First-principles data

Crystal & Functional & Remark & Result \\
\hline
Al$_{0.8}$In$_{0.2}$O$_{1.5}$/4H-SiC interface & r²SCAN with hybrid band edges & a learned potential made the glass; this method failed a lab check: barrier for electrons & electron barrier -0.454 eV \\
HfW$_{2}$ deposited on InAlAs$_{2}$ (110) & r²SCAN with HSE06 band edges & this method failed its lab check & electron barrier 0.37 eV; hole barrier 0.99 eV \\
P6/mmm VB2(10-12) on P2/c ScTaO4(11-1) & r²SCAN+rVV10 with HSE06 band edges & this method failed a lab check: a barrier's change between two metals on one substrate & electron barrier 1.57 eV; hole barrier 4.22 eV \\
amorphous Nd0.7Hf0.3O1.65 on GaN & r²SCAN with hybrid band edges & a learned potential made the glass; this method failed a lab check: barrier for electrons; 4f levels left out & electron barrier 1.806 eV \\
P4/mmm TiAlN$_{2}$ (001) [rock salt (100)]/R$\bar{3}$m NaHF$_{2}$ (11$\bar{2}$0) Schottky contact & r²SCAN+rVV10 with HSE06 band edges & this method failed a lab check: a barrier's change between two metals on one substrate & electron barrier 1.08 eV; hole barrier 8.33 eV \\
P4/mmm TiAl (110)/Pmc2$_{1}$ InGaN$_{2}$ (100) [wurtzite (11-20)] Schottky contact & r²SCAN+rVV10 with HSE06 band edges & this method failed a lab check: a barrier's change between two metals on one substrate & electron barrier -0.340 eV; hole barrier 1.93 eV \\
Pbcn Mo$_{2}$C (010)/P$\bar{1}$ CaGe$_{2}$O$_{5}$ (010) Schottky contact & r²SCAN+rVV10 with HSE06 band edges & this method failed a lab check: a barrier's change between two metals on one substrate & electron barrier 1.16 eV; hole barrier 3.51 eV \\
RuAl (110)/AlF$_{3}$ (11$\bar{2}$0) interface & r²SCAN+rVV10 with HSE06 band edges & - & electron barrier 1.67 eV \\
P63/mmc Zr2InN(0001) on P63/mmc MoS2(0001) & r²SCAN+rVV10 with HSE06 band edges & this method failed a lab check: a barrier's change between two metals on one substrate & electron barrier 0.636 eV; hole barrier 0.810 eV \\
ScRh on 3C-SiC(001) & r²SCAN with HSE06 band edges & this method failed its lab check & electron barrier 0.74 eV; hole barrier 1.48 eV \\
P2$_{1}$2$_{1}$2 Pd$_{7}$Se$_{4}$ (010)/P$\bar{3}$m1 TiS$_{2}$ (0001) Schottky contact & r²SCAN+rVV10 with HSE06 band edges & this method failed a lab check: a barrier's change between two metals on one substrate & electron barrier 0.282 eV; hole barrier 0.333 eV \\
Ni$_{4}$B$_{3}$ deposited on InGaAs$_{2}$ (001) & r²SCAN with HSE06 band edges & this method failed its lab check & electron barrier 0.11 eV; hole barrier 0.41 eV \\
Mg$_{2}$Er deposited on AlGaN$_{2}$ (000$\bar{1}$) & r²SCAN with HSE06 band edges & this method failed its lab check; 4f levels left out & electron barrier 1.99 eV; hole barrier 2.19 eV \\
Pt$_{2}$Si deposited on Ge (100) & r²SCAN with HSE06 band edges & - & electron barrier 0.682 eV; hole barrier -0.0290 eV \\
BaSi6 on Si(001), with segregated Ga & r²SCAN with HSE06 band edges & this method failed its lab check & electron barrier 0.61 eV; hole barrier 0.51 eV \\
Er deposited on CdZnTe$_{2}$ (110) & r²SCAN with HSE06 band edges & this method failed a lab check: a barrier's change between two contacts on one III–V crystal; this method failed a lab check: a barrier's change between two nitrides or other such compounds on Si or Ge; 4f levels left out & electron barrier 0.15 eV; hole barrier 1.32 eV \\
V$_{5}$Si$_{3}$ deposited on AlSb (110) & r²SCAN with HSE06 band edges & this method failed its lab check & electron barrier 0.69 eV; hole barrier 0.88 eV \\
HfC on CdS(000-1) & r²SCAN with HSE06 band edges & this method failed a lab check: a barrier's change between two contacts on one III–V crystal; this method failed a lab check: a barrier's change between two nitrides or other such compounds on Si or Ge & electron barrier 0.205 eV; hole barrier 1.96 eV \\
Cmcm ZrSi (001)/R3m GeTe (11$\bar{2}$0) Schottky contact & r²SCAN+rVV10 with HSE06 band edges & this method failed a lab check: a barrier's change between two metals on one substrate & electron barrier 0.67 eV \\
ScNi$_{2}$Ga deposited on Ge (111) & r²SCAN with HSE06 band edges & this method failed its lab check & electron barrier 0.37 eV; hole barrier 0.28 eV \\
P6$_{3}$/mmc Mg (0001)/P4$_{2}$/mnm CoF$_{2}$ (101) Schottky contact & r²SCAN+rVV10 with HSE06 band edges & this method failed a lab check: a barrier's change between two metals on one substrate & electron barrier 1.76 eV; hole barrier 3.21 eV \\
Ca$_{5}$Ge$_{3}$ deposited on SiGe (110) & r²SCAN with HSE06 band edges & - & electron barrier 0.84 eV; hole barrier 0.20 eV \\
P$\bar{6}$m2 WN (10$\bar{1}$0)/R$\bar{3}$m CdCN$_{2}$ (01$\bar{1}$2) Schottky contact & r²SCAN+rVV10 with HSE06 band edges & this method failed a lab check: a barrier's change between two metals on one substrate & electron barrier 2.15 eV; hole barrier 1.45 eV \\
VSb$_{2}$ deposited on Ge (100) & r²SCAN with HSE06 band edges & this method failed its lab check & electron barrier 0.73 eV; hole barrier -0.07 eV \\